First-principles data

With r²SCAN, we obtain for Ho2Ni3B6 (space group #65) a reflectance at a wavelength of 450 nm of 48 %, a reflectance at a wavelength of 550 nm of 51 %, a reflectance at a wavelength of 633 nm of 58 % and a reflectance at a wavelength of 650 nm of 59 %.